Calculated properties

* Ru₂Cs₃Cl₉ (space group P6₃/mmc): r²SCAN+SOC spin splitting ΔEVB 0.00 meV, valence-band linear Rashba/Dresselhaus spin-splitting coefficient 0.00 eV Å, magnitude of the conduction-band spin splitting 0.00 meV, conduction-band spin-splitting coefficient α 0.00 eV Å
* CoFeBaP₂ (space group F222): DFT-HSE06 calculated energy gap 0.00 eV
* AlAu₅Ag₄ (space group P4/mmm): DFT-r2SCAN imaginary part of the interband dielectric function at 3 eV 5.2, imaginary part of the interband dielectric function at 5 eV 4.1
* Ni₃CoFe₂ (space group P2/m): DFT-HSE06 density of states within about 0.2 eV of the Fermi energy 0.369 states/eV per atom, spin polarization near the Fermi level -48.01 %, largest atomic spin magnetic moment 3.291 Bohr magnetons
* hexagonal ZnS (101̄0) [4H polytype] with an orthorhombic Hf₃AlN (001) overlayer: r²SCAN+rVV10 shortest interfacial contact distance 2.12 Å, interface dipole barrier -0.43 eV
* BiBaRbO₄ (space group I4mm): r²SCAN shifted to the HSE06 gap calculated optical absorption onset relative to Eg 0.43 eV, direct absorption onset at α = 10 μm⁻¹ 3.06 eV, α at 589 nm (direct transitions only) 0.00 per μm, ideal solar cell efficiency for a 0.5 μm thick absorber with direct absorption only 5.1 %
* MnP₂S₆ (space group R3): r²SCAN+rVV10 shifted to the HSE06 gap n⊥c (λ = 589 nm) 3.47, nc(589 nm) 2.79
* CuBSe2 (space group Pna21), Se on B's site: r²SCAN with HSE06 band edges trap level Et − Ev (−3/−2) 1.94 eV, trap depth Ec − Et (−3/−2) 0.67 eV
* RhY₂P (space group Amm2): DFT-r2SCAN mean atomic volume 21.0 Å³ per atom
* Zn₂Li₂AsP (space group Cm), +2.4% uniaxial strain along [100], other dimensions held: DFT-r2SCAN lowest optical-branch frequency at the BZ center (negative for an imaginary mode) 88.09 cm^-1, average electronic part of the relative permittivity 10.75, static refractive index n(0) averaged over directions 3.279
* GaIr₆Fe (space group P4/mmm): DFT-r2SCAN mean imaginary part of the interband dielectric function from 800 to 2500 nm 66
* GaNiBa (space group C2/m): r²SCAN+rVV10 EFG Vzz (Ba) -3.35 ×10²¹ V/m², EFG asymmetry parameter η at the Ba site 0.39, magnitude of the Ba quadrupole coupling constant 19.1 MHz, position of the highest-frequency peak in the barium NQR spectrum 9.80 MHz, EFG Vzz (Ni) 4.71 ×10²¹ V/m², EFG asymmetry parameter η at the Ni site 0.79
* amorphous Hf60Ti27La13 oxide: r²SCAN+rVV10 (remark: a learned potential made the glass) density ρ 7.527 g/cm^3, elastic modulus 126.268 GPa, average cation coordination 6.264, bond length averaged over all bonds 2.131 Å, ΔE_form -3.629 eV atom⁻¹
* PdS₂/ZrSe₂ van der Waals heterostructure: r²SCAN+rVV10 binding energy Eb 14.85 meV Å⁻², interlayer separation 3.229 Å, interfacial dipole step ΔV -0.097 eV
* Sn₂Te₅ (space group C2/m): r²SCAN+rVV10 maximum phonon wavenumber 179 cm^-1, highest LO phonon frequency at Γ 175 cm^-1, arithmetic mean of the phonon frequencies 89 cm^-1, Debye characteristic temperature from the first moment of the phonon spectrum 172 K, max. phononic bandgap width 7 cm^-1, ZPVE 16.6 meV per atom
* SnMgSe (space group Cm): r²SCAN+rVV10 mean atomic volume 28.9 Å³ per atom